DFT results

r2SCAN+D4 run on CdO3Zn2 (P31m, #157) finished: unit cell volume = 156.7 Å³, number of formula units Z = 2, volume per atom = 13.05 Å³